First-principles data

Al$_3$As$_2$Sb [I$\bar{4}$m2] | PET-MAD-S 1.6 (machine-learned potential) | unit cell volume 300.4 Å³ | number of formula units Z 2
AgBiHf$_3$Os$_2$ [P4/nmm] | r²SCAN | volume of the conventional unit cell (Z = 2) 283.2 Å³